According to r²SCAN, Mo3Fe [Cmmm] has a ΔE_f of 0.08 eV per atom.
As measured, RbBr (Fm-3m) has a formation enthalpy of -93.5 kcal/mol (298 K). According to HSE, rock-salt rubidium bromide has a ΔE_f of -1.90 eV per atom.
According to PET-OMAD-S (machine-learned potential), tetragonal Ru2MoSi [P4/mmm] has a ΔE_f of -0.41 eV per atom.
According to r²SCAN, rhombohedral AlLiKRbF6 [R-3m] has a ΔE_f of -3.48 eV per atom.
At the r²SCAN level, rhombohedral Ir24Ho8B5 [R-3m] shows a ΔE_f of -0.74 eV per atom.
At the r2SCAN+rVV10 level, monoclinic CdAg2SiTeSe3 [Cm] shows a ΔE_f of -0.34 eV per atom.
According to r²SCAN, cubic Ga4ScY [F-43m] has a ΔE_f of -0.58 eV per atom.
At the r²SCAN level, orthorhombic MnCr2Ge [Ama2] shows a ΔE_f of 0.00 eV per atom.
According to r2SCAN+U+rVV10, ilmenite-type VCuO3 [R-3] has a ΔE_f of -1.80 eV per atom.
According to r²SCAN, monoclinic Ga2Sr3O6 [P2_1] has a ΔE_f of -2.61 eV per atom.
According to r²SCAN, monoclinic PdPb2LiO6 [P2_1/c] has a ΔE_f of -1.04 eV per atom.
At the r²SCAN level, orthorhombic Pb2CGe [Fmm2] shows a ΔE_f of 0.58 eV per atom.
According to r2SCAN+U, monoclinic UTlK2Cl8 [P2/m] has a ΔE_f of -1.82 eV per atom.
At the HSE level, orthorhombic ZnCaBaAs2 [Cmc2_1] (remark: doubtful: it includes the strain energy of another functional's geometry) shows a ΔE_f of -1.14 eV per atom.
According to HSE, Ba2Fe2Rh2As3P [C2] has a ΔE_f of -0.59 eV per atom.
At the r²SCAN level, rhombohedral VKO2 [R-3m] shows a ΔE_f of -2.27 eV per atom.
At the r²SCAN level, rhombohedral Ir2Rh7La3 [R-3m] shows a ΔE_f of -0.52 eV per atom.
According to HSE, Mo4GeC2As [P-6m2] has a ΔE_f of -0.07 eV per atom.
At the r²SCAN level, orthorhombic SrBrCl [Pnma] shows a ΔE_f of -2.66 eV per atom.
At the DFT-LDA level, cubic CoTi2Si [F-43m] shows a ΔE_f of -0.41 eV per atom.
Measurements on HgSe (F-43m) find a formation enthalpy of -10.4 kcal/mol, or -0.225 eV/atom (298 K). According to GGA-PBEsol, rock-salt HgSe [Fm-3m] has a ΔE_f of -0.12 eV per atom.
According to r²SCAN, monoclinic Ga2Mg3Ca2 [C2/m] has a ΔE_f of -0.31 eV per atom.
In the lab, MnWO4 (P2/c) shows a formation enthalpy of -1306 kJ/mol, or -2.2557 eV/atom (298 K). According to r2SCAN, corrected for spin-orbit coupling, monoclinic MnWO4 (manganese tungstate) [P2/c] has a ΔE_f of -2.29 eV per atom.
At the r2SCAN+rVV10 level, tetragonal HfLiON [P4/mmm] shows a ΔE_f of -2.41 eV per atom.